{"formula": "orthorhombic HfGe2", "sg": "Cmcm", "case": "(131) surface", "xc": "r2SCAN", "r2SCAN energy change on adsorption of H2 without dissociation [eV]": -0.43}